Simulation summary

monoclinic Pd₆AgAu₃In₂ [Cm]
functional: PBEsol
mean distance from the In site to its 12 nearest neighbours: 2.838 Å